Computed values

* Ag2Mg3La (No. 191): DFT (r2SCAN) unscreened Drude plasma frequency ħω_p 3.53 eV, smallest principal Drude plasma energy ħω_p 2.58 eV, lowest plasmon energy 9.74 eV, quasi-static Q_LSPR (−ε1/ε2) at 633 nm 1.1, αs (opaque sample) 28 %, luminous transmittance of a 10 nm thick film 35 %
* Na6Au2Ga (R-3m): DFT (r2SCAN) unscreened Drude plasma frequency ħω_p 4.01 eV, smallest principal Drude plasma energy ħω_p 3.68 eV, lowest plasmon energy 7.95 eV, quasi-static Q_LSPR (−ε1/ε2) at 633 nm 0.83, αs (opaque sample) 38 %, luminous transmittance of a 10 nm thick film 52 %
* PdMnCaAs2 (No. 119): DFT (r2SCAN) unscreened Drude plasma frequency ħω_p 3.61 eV, smallest principal Drude plasma energy ħω_p 3.45 eV, lowest plasmon energy 14.94 eV, αs (opaque sample) 53 %, luminous transmittance of a 10 nm thick film 40 %, hyperbolic window width 0.00 eV
* PdPt6Zn5 (Immm): DFT (r2SCAN) unscreened Drude plasma frequency ħω_p 5.56 eV, smallest principal Drude plasma energy ħω_p 5.07 eV, quasi-static Q_LSPR (−ε1/ε2) at 633 nm 0.21, αs (opaque sample) 35 %, luminous transmittance of a 10 nm thick film 23 %, hyperbolic window width 0.00 eV
* MoTa2Zr (No. 71): DFT (r2SCAN) unscreened Drude plasma frequency ħω_p 5.86 eV, smallest principal Drude plasma energy ħω_p 5.05 eV, lowest plasmon energy 13.59 eV, quasi-static Q_LSPR (−ε1/ε2) at 633 nm 0.09, αs (opaque sample) 38 %, luminous transmittance of a 10 nm thick film 24 %
* OsSc6Te2 (No. 189): DFT (r2SCAN) unscreened Drude plasma frequency ħω_p 1.76 eV, smallest principal Drude plasma energy ħω_p 1.56 eV, lowest plasmon energy 15.34 eV, quasi-static Q_LSPR (−ε1/ε2) at 633 nm 0.27, αs (opaque sample) 48 %, luminous transmittance of a 10 nm thick film 40 %
* ZnTi2ScC (No. 123): DFT (r2SCAN) unscreened Drude plasma frequency ħω_p 2.91 eV, smallest principal Drude plasma energy ħω_p 2.61 eV, lowest plasmon energy 15.27 eV, αs (opaque sample) 51 %, luminous transmittance of a 10 nm thick film 23 %, hyperbolic window width 0.00 eV
* Ga2CuNiY (No. 119): DFT (r2SCAN) unscreened Drude plasma frequency ħω_p 5.88 eV, smallest principal Drude plasma energy ħω_p 5.80 eV, lowest plasmon energy 14.29 eV, quasi-static Q_LSPR (−ε1/ε2) at 633 nm 0.55, αs (opaque sample) 35 %, luminous transmittance of a 10 nm thick film 41 %
* GaPdSi (No. 216): DFT (r2SCAN) unscreened Drude plasma frequency ħω_p 7.34 eV, lowest plasmon energy 16.58 eV, quasi-static Q_LSPR (−ε1/ε2) at 633 nm 0.25, αs (opaque sample) 34 %, luminous transmittance of a 10 nm thick film 31 %, average interband contribution to Im(ε) in the 800–2500 nm range 15
* Ag2CuPd5 (No. 139): DFT (r2SCAN) unscreened Drude plasma frequency ħω_p 5.68 eV, smallest principal Drude plasma energy ħω_p 5.42 eV, quasi-static Q_LSPR (−ε1/ε2) at 633 nm 0.67, αs (opaque sample) 32 %, luminous transmittance of a 10 nm thick film 31 %, hyperbolic window width 0.00 eV
* GaPd2Y6 (No. 71): DFT (r2SCAN) unscreened Drude plasma frequency ħω_p 1.60 eV, smallest principal Drude plasma energy ħω_p 1.43 eV, lowest plasmon energy 12.25 eV, quasi-static Q_LSPR (−ε1/ε2) at 633 nm 0.19, αs (opaque sample) 43 %, luminous transmittance of a 10 nm thick film 28 %
* Mg5YLa6 (No. 65): DFT (r2SCAN) unscreened Drude plasma frequency ħω_p 2.29 eV, smallest principal Drude plasma energy ħω_p 2.17 eV, lowest plasmon energy 10.37 eV, quasi-static Q_LSPR (−ε1/ε2) at 633 nm 0.49, αs (opaque sample) 38 %, luminous transmittance of a 10 nm thick film 29 %
* NiGe2P3 (No. 44): DFT (r2SCAN) unscreened Drude plasma frequency ħω_p 3.27 eV, smallest principal Drude plasma energy ħω_p 2.80 eV, lowest plasmon energy 18.87 eV, αs (opaque sample) 56 %, luminous transmittance of a 10 nm thick film 29 %, hyperbolic window width 0.03 eV
* Cu2Ca2Si (No. 15): DFT (r2SCAN) unscreened Drude plasma frequency ħω_p 2.08 eV, smallest principal Drude plasma energy ħω_p 1.52 eV, lowest plasmon energy 12.57 eV, quasi-static Q_LSPR (−ε1/ε2) at 633 nm 0.30, αs (opaque sample) 42 %, luminous transmittance of a 10 nm thick film 30 %
* BaSrPdO4 (I4mm): DFT (r2SCAN) unscreened Drude plasma frequency ħω_p 1.69 eV, smallest principal Drude plasma energy ħω_p 0.18 eV, lowest plasmon energy 2.07 eV, extent of the optically clear region above the plasmon energy 0.00 eV, αs (opaque sample) 70 %, luminous transmittance of a 10 nm thick film 78 %
* Ga2PdNiLa (No. 129): DFT (r2SCAN) unscreened Drude plasma frequency ħω_p 4.31 eV, smallest principal Drude plasma energy ħω_p 2.98 eV, lowest plasmon energy 13.04 eV, quasi-static Q_LSPR (−ε1/ε2) at 633 nm 0.54, αs (opaque sample) 36 %, luminous transmittance of a 10 nm thick film 34 %
* Rh2NiYSi2 (No. 74): DFT (r2SCAN) unscreened Drude plasma frequency ħω_p 3.00 eV, smallest principal Drude plasma energy ħω_p 2.81 eV, lowest plasmon energy 18.81 eV, quasi-static Q_LSPR (−ε1/ε2) at 633 nm 0.03, αs (opaque sample) 49 %, luminous transmittance of a 10 nm thick film 27 %
* AuPd5Ca6 (No. 71): DFT (r2SCAN) unscreened Drude plasma frequency ħω_p 4.48 eV, lowest plasmon energy 9.79 eV, quasi-static Q_LSPR (−ε1/ε2) at 633 nm 1.5, αs (opaque sample) 31 %, luminous transmittance of a 10 nm thick film 46 %, hyperbolic window width 0.00 eV
* Rh5Y4Sr (No. 123): DFT (r2SCAN) unscreened Drude plasma frequency ħω_p 4.60 eV, smallest principal Drude plasma energy ħω_p 4.47 eV, lowest plasmon energy 11.17 eV, quasi-static Q_LSPR (−ε1/ε2) at 633 nm 0.40, αs (opaque sample) 40 %, luminous transmittance of a 10 nm thick film 44 %
* WPt4Cu (C2/m): DFT (r2SCAN) unscreened Drude plasma frequency ħω_p 6.03 eV, smallest principal Drude plasma energy ħω_p 4.09 eV, quasi-static Q_LSPR (−ε1/ε2) at 633 nm 0.22, αs (opaque sample) 32 %, luminous transmittance of a 10 nm thick film 16 %, hyperbolic window width 0.00 eV
* Rh2MgCa8 (No. 12): DFT (r2SCAN) unscreened Drude plasma frequency ħω_p 2.73 eV, smallest principal Drude plasma energy ħω_p 2.60 eV, lowest plasmon energy 8.86 eV, quasi-static Q_LSPR (−ε1/ε2) at 633 nm 0.66, αs (opaque sample) 37 %, luminous transmittance of a 10 nm thick film 46 %
* Al5PtSc (No. 123): DFT (r2SCAN) unscreened Drude plasma frequency ħω_p 5.16 eV, smallest principal Drude plasma energy ħω_p 3.81 eV, lowest plasmon energy 16.52 eV, αs (opaque sample) 43 %, luminous transmittance of a 10 nm thick film 18 %, hyperbolic window width 0.00 eV
* Nb15Ru (Pm-3m): DFT (r2SCAN) unscreened Drude plasma frequency ħω_p 7.04 eV, lowest plasmon energy 10.72 eV, quasi-static Q_LSPR (−ε1/ε2) at 633 nm 0.15, αs (opaque sample) 31 %, luminous transmittance of a 10 nm thick film 17 %, average interband contribution to Im(ε) in the 800–2500 nm range 29
* BiPd4As2 (No. 136): DFT (r2SCAN) unscreened Drude plasma frequency ħω_p 3.26 eV, smallest principal Drude plasma energy ħω_p 3.09 eV, lowest plasmon energy 17.01 eV, quasi-static Q_LSPR (−ε1/ε2) at 633 nm 0.28, αs (opaque sample) 38 %, luminous transmittance of a 10 nm thick film 24 %